70GeO2-30ZrO2 glass (mol%)
functional: r2SCAN+rVV10
remark: a learned potential made the glass
electronic dielectric constant εel: 3.33
static dielectric constant: 10.1

amorphous Si67Al33 oxynitride with 65% N
functional: r2SCAN+rVV10
remark: a learned potential made the glass
electronic dielectric constant εel: 3.62
static dielectric constant: 8.61